* pavonite (Bi3AgS5): PBEsol magnetic moment per atom 0.00 μ_B/atom
* Al5Cu2Ni7 in #166: PBE magnetic moment per atom 0.00 μ_B/atom
* VCdTlO4 in #9: PBEsol magnetic moment per atom 0.00 μ_B/atom
* Bi2AcNaTe in #129: r2SCAN+rVV10 magnetic moment per atom 0.00 μ_B/atom
* antimony(III) oxyfluoride in #57: r2SCAN+D4 magnetic moment per atom 0.00 μ_B/atom
* Cs3CoZn2F9 in P63/mmc: PBE+U magnetic moment per atom 0.20 μ_B/atom
* MnMg2Cs3F9 in #194: PBE+U magnetic moment per atom 0.33 μ_B/atom
* Zn3NiMg2 in #194: r2SCAN magnetic moment per atom 0.00 μ_B/atom